{"compound": "VMn2As", "space_group": "Fm-3m, No. 225", "method": "GGA-PBE", "mass density [g/cm³]": 8.35, "E_compound − E_competing phases [meV per atom]": 84, "cohesive energy per atom [eV/atom]": 4.23, "total DOS at the Fermi energy [per eV per atom]": 0.36}
{"compound": "Li3Rh2In3", "space_group": "I-42d, No. 122", "method": "r²SCAN", "mass density [g/cm³]": 7.27, "cohesive energy per atom [eV/atom]": 3.31, "total DOS at the Fermi energy [per eV per atom]": 0.42}
{"compound": "Heusler Co2FeSn", "space_group": "Fm-3m", "method": "GGA-PBE", "mass density [g/cm³]": 9.01, "E_compound − E_competing phases [meV per atom]": 75, "cohesive energy per atom [eV/atom]": 4.53, "total DOS at the Fermi energy [per eV per atom]": 0.74}
{"compound": "Pu2RuPd", "space_group": "P4/mmm, No. 123", "method": "GGA-PBE", "mass density [g/cm³]": 14.04, "E_compound − E_competing phases [meV per atom]": 20, "cohesive energy per atom [eV/atom]": 4.57, "total DOS at the Fermi energy [per eV per atom]": 2.94}
{"compound": "NaBaCoH6", "space_group": "P4/nmm, No. 129", "method": "r²SCAN", "mass density [g/cm³]": 3.47, "E_compound − E_competing phases [meV per atom]": 33, "cohesive energy per atom [eV/atom]": 2.85}
{"compound": "Cs2Ba3GeCl4", "space_group": "I4/mmm, No. 139", "method": "HSEsol", "mass density [g/cm³]": 3.99, "E_compound − E_competing phases [meV per atom]": 105}
{"compound": "CsIr2P2", "space_group": "I4/mmm", "method": "r²SCAN", "mass density [g/cm³]": 8.55, "cohesive energy per atom [eV/atom]": 5.11, "total DOS at the Fermi energy [per eV per atom]": 0.22}
{"compound": "cesium metavanadate", "space_group": "Imma, No. 74", "method": "r²SCAN", "mass density [g/cm³]": 3.78, "E_compound − E_competing phases [meV per atom]": 40, "cohesive energy per atom [eV/atom]": 5.29}
{"compound": "L10 PdAu", "space_group": "P4/mmm", "method": "r²SCAN", "mass density [g/cm³]": 15.56, "average nearest-neighbor distance ⟨d_NN⟩ [angstrom]": 2.834}
{"compound": "LuRhO3", "space_group": "R-3, No. 148", "system": "no spin", "method": "r²SCAN", "mass density [g/cm³]": 8.98, "cohesive energy per atom [eV/atom]": 5.94}
{"compound": "CuRhTeSe3", "space_group": "P21, No. 4", "method": "r²SCAN", "mass density [g/cm³]": 7.33, "E_compound − E_competing phases [meV per atom]": 11, "cohesive energy per atom [eV/atom]": 3.52, "total DOS at the Fermi energy [per eV per atom]": 0.26}
{"compound": "Ti2VN3", "space_group": "Immm", "method": "GGA-PBE", "mass density [g/cm³]": 5.61, "E_compound − E_competing phases [meV per atom]": 62, "cohesive energy per atom [eV/atom]": 6.77, "total DOS at the Fermi energy [per eV per atom]": 0.51}
{"compound": "RbCuTa2Te5", "space_group": "P21/m, No. 11", "method": "r²SCAN", "mass density [g/cm³]": 6.82, "cohesive energy per atom [eV/atom]": 4.05, "total DOS at the Fermi energy [per eV per atom]": 0.14}
{"compound": "Rb2KAu7", "space_group": "P-3m1", "method": "r²SCAN", "mass density [g/cm³]": 10.02, "E_compound − E_competing phases [meV per atom]": 28, "cohesive energy per atom [eV/atom]": 2.92, "total DOS at the Fermi energy [per eV per atom]": 0.29}
{"compound": "RbBaAlF6", "space_group": "P3m1, No. 156", "method": "r2SCAN+rVV10", "mass density [g/cm³]": 4.85, "E_compound − E_competing phases [meV per atom]": -11, "cohesive energy per atom [eV/atom]": 5.26}
{"compound": "Ti2ON", "space_group": "I41/amd, No. 141", "method": "r²SCAN", "mass density [g/cm³]": 5.42, "E_compound − E_competing phases [meV per atom]": 103, "cohesive energy per atom [eV/atom]": 6.52, "total DOS at the Fermi energy [per eV per atom]": 0.63}
{"compound": "CaPbCl4", "space_group": "P4/mmm, No. 123", "method": "r2SCAN+rVV10", "mass density [g/cm³]": 4.08, "E_compound − E_competing phases [meV per atom]": 42, "cohesive energy per atom [eV/atom]": 3.86}
{"compound": "LiNiCuSi", "space_group": "F-43m, No. 216", "method": "r²SCAN", "mass density [g/cm³]": 5.99, "E_compound − E_competing phases [meV per atom]": 25, "cohesive energy per atom [eV/atom]": 4.03, "total DOS at the Fermi energy [per eV per atom]": 0.36}
{"compound": "NaMn2AsSe", "space_group": "I4mm", "method": "r²SCAN", "mass density [g/cm³]": 4.19, "cohesive energy per atom [eV/atom]": 3.36}
{"compound": "Li5DyS4", "space_group": "R-3m, No. 166", "method": "r²SCAN", "mass density [g/cm³]": 2.99, "E_compound − E_competing phases [meV per atom]": 46}
{"compound": "CaHo3Ni4B16", "space_group": "P4/nmm, No. 129", "method": "r²SCAN", "mass density [g/cm³]": 6.56, "E_compound − E_competing phases [meV per atom]": -6, "total DOS at the Fermi energy [per eV per atom]": 0.18}
{"compound": "HfOsAl", "space_group": "Pnma, No. 62", "method": "r²SCAN", "mass density [g/cm³]": 12.92, "cohesive energy per atom [eV/atom]": 6.61, "total DOS at the Fermi energy [per eV per atom]": 0.51}
{"compound": "Co2AlSi2", "space_group": "Cmcm", "method": "r²SCAN", "mass density [g/cm³]": 5.52, "cohesive energy per atom [eV/atom]": 4.90, "total DOS at the Fermi energy [per eV per atom]": 0.329}
{"compound": "LaNi2Zn", "space_group": "R-3m, No. 166", "method": "GGA-PBE", "mass density [g/cm³]": 8.02, "E_compound − E_competing phases [meV per atom]": 21, "cohesive energy per atom [eV/atom]": 4.06, "total DOS at the Fermi energy [per eV per atom]": 0.57}